First-principles data

Crystal; Space group; Method; Result
Th6OsCl15; Im-3m; r²SCAN; "mean spins with what they induce (Th) 0.17 μB; mean spins with what they induce (Os) 0.03 μB"
PdMnLi4O6; C2; r2SCAN+U; mean spins with what they induce (Mn) 3 μB
MnRbCsBr4; P21/m; r2SCAN+U+rVV10; mean spins with what they induce (Mn) 5 μB
WCrZn2O6; P21/c; r2SCAN+U; "mean spins with what they induce (Cr) 3 μB; mean spins with what they induce (W) 1 μB"
Mo2Co3Ga; P63/mmc; r²SCAN; mean spins with what they induce (Co) 2.04 μB
RbOsH2Cl8; P-1; r2SCAN+rVV10; mean spins with what they induce (Os) 3 μB
IrGaLaO6; P-31c; r²SCAN; mean spins with what they induce (Ir) 2.83 μB
ZrFeF6; P-1; r2SCAN+U; mean spins with what they induce (Fe) 4 μB
C26H36CoN2O14; P-1; r2SCAN+rVV10; mean spins with what they induce (Co) 3 μB
GdBaO3; Imma; r²SCAN; mean spins with what they induce (Gd) 5.99 μB
Ta2FeZn2O8; C2/c; r2SCAN+U; mean spins with what they induce (Fe) 4 μB
ThEuSi2O7; C2; r2SCAN+U; mean spins with what they induce (Eu) 6.99 μB
RuLi3O4; P2/c; r²SCAN; mean spins with what they induce (Ru) 2.87 μB
CoMnCaP2; I-4m2; r²SCAN; "mean spins with what they induce (Mn) 2.93 μB; mean spins with what they induce (Co) 1.09 μB"
AgSrF6; R-3m; r²SCAN; mean spins with what they induce (Ag) 0.99 μB